DFT results

At the DFT-r2SCAN level, Sr2Au6Si [Fm-3m] shows an E_hull of 67 meV per atom, a cohesive energy Ec of 3.75 eV atom⁻¹, a N(EF) of 0.33 per eV per atom, an unrenormalized Sommerfeld coefficient γ0 of 7.11 mJ/(mol K²), a theoretical density of 11.8 g/cm³ and a ΔHf (incl. SOC) of -0.543 eV atom⁻¹.
At the DFT-r2SCAN level, La2ZnScSe5 [Cmc21] shows an E_hull of 61 meV per atom, a cohesive energy Ec of 4.79 eV atom⁻¹, a N(EF) of 0.24 per eV per atom, an unrenormalized Sommerfeld coefficient γ0 of 5.04 mJ/(mol K²) and a theoretical density of 5.89 g/cm³.
At the DFT-r2SCAN level, VMnRu2 [P4/mmm] shows an E_hull of 0.0 meV per atom, a cohesive energy Ec of 5.41 eV atom⁻¹, a N(EF) of 0.60 per eV per atom, an unrenormalized Sommerfeld coefficient γ0 of 5.64 mJ/(mol K²) and a theoretical density of 9.43 g/cm³.
At the DFT-r2SCAN level, Pd6Si5 [P21/m] shows an E_hull of 26 meV per atom, a cohesive energy Ec of 4.89 eV atom⁻¹, a N(EF) of 0.19 per eV per atom, an unrenormalized Sommerfeld coefficient γ0 of 5.1 mJ/(mol K²) and a theoretical density of 7.86 g/cm³.